{"formula": "Hf4CN3", "sg": "R-3m", "case": "interstitial Li", "xc": "DFT (r2SCAN)", "binding energy E_b of one inserted Li atom [eV]": -4.45, "voltage for inserting one lithium atom [V]": -4.45, "relaxation volume of one Li interstitial [Å³]": 7.8, "change in the cell's net magnetic moment due to a single lithium interstitial [μB]": 0.00}